DFT results

| compound | space group | method | result |
|---|---|---|---|
| cubic LiCu3 intermetallic | Pm-3m, no. 221 | rev-vdW-DF2 | unit-cell volume (Z = 1) 47.41 Å³ |
| Rh2CuAl3 | P4/mmm | DFT-LDA | conventional cell volume (Z = 1) 76.78 Å³ |